Calculated properties

MACE-MPA-0 (machine-learned potential) run on TiWZn4 (F-43m) finished: conventional cell volume (24 atoms) = 340.6 Å³
LDA run on BaPd2Sb2 (I4/mmm) finished: unit cell volume = 238.6 Å³, number of formula units Z = 2, volume per atom = 23.86 Å³
PBE run on CoCu5 (P4/mmm) finished: cell volume V = 70.92 Å³, number of formula units Z = 1
r2SCAN run on BiGe4Nb4Sb3 (I4mm) finished: cell volume V = 466.0 Å³, number of atoms in the cell = 24, volume per atom = 19.42 Å³
PBEsol run on Al3CuNi (R3m) finished: volume of the conventional unit cell (hexagonal axes, Z = 3) = 201.2 Å³
PBE run on PbSnSe2 (R-3m) finished: volume of the conventional unit cell (hexagonal axes) = 345.4 Å³, number of formula units Z = 3
MACE-MPA-0+D3(BJ) (machine-learned potential) run on In5Ga3Te4Se4 (P3m1) finished: cell volume = 488.2 Å³, number of formula units Z = 1, volume per atom = 30.51 Å³
PBEsol run on CrB-type HfPt finished: unit cell volume = 146.5 Å³, number of atoms in the cell = 8, volume per atom = 18.32 Å³
WC run on Cd2CuGaS4 (Cm) finished: cell volume = 348.9 Å³, number of atoms in the cell = 16
r2SCAN+rVV10 run on HoMo6S2Se6 (R-3) finished: volume of the unit cell (hexagonal axes) = 881.1 Å³, number of atoms in the cell = 45, volume per atom = 19.58 Å³
r2SCANh run on Ag15Al16GaS24Te8 (P1) finished: unit cell volume = 1498 Å³, number of formula units Z = 1
PBEsol run on Ba2Bi2Mg (Cmc2_1) finished: volume of the unit cell (Z = 4) = 778.9 Å³, volume per atom = 38.95 Å³